Simulation summary

Calculations on Mo2Cu3Ni (#187) (in the Mo2Ru3Ni lattice) with r2SCAN yield a calculated band gap of 0.0 eV.
With r2SCAN, we obtain for Pd4Pt3Zn2 (#12) a mean interband ε2 from 800 to 2500 nm of 62.
Calculations on a neutral carbon-site vacancy (V_C) in Hf2ZnC (#11) (relative to the pure elements, supercell of 32 atoms) with HSE06 (remark: doubtful: it includes the strain energy of another functional's geometry) yield a formation energy of 2.9 eV.
Calculations on interstitial hydrogen (H_i) in BiSnSbO6 (#149) (at the allowed chemical potentials that minimize its formation energy) with r²SCAN with HSE06 band edges yield a formation energy with Fermi level in mid gap of 0.20 eV.
With r2SCAN, we obtain for Rb2Li2GeO4 (#2) a bulk over shear modulus of 2.00, a longitudinal sound speed of 4.49 km/s, a transverse sound speed of 2.46 km/s, a mean sound speed of 2.74 km/s, a Debye temperature of 332 K and a minimum lattice thermal conductivity of 0.86 W/(m K).
With HSE06, we obtain for Mg2Pd2Zn (#71) a bulk modulus of 86 GPa.
Calculations on TiVN (#129) with BEEF-vdW yield a density of states within about 0.2 eV of the Fermi level of 0.497 states/eV per atom.
With rVV10, we obtain for C10H24P2O4 (#12) (+2% strain along the [001] axis, no transverse cell relaxation) an energy relative to the unstrained cell of 0.179 meV/atom and a uniaxial stress, positive in tension of 0.265 GPa.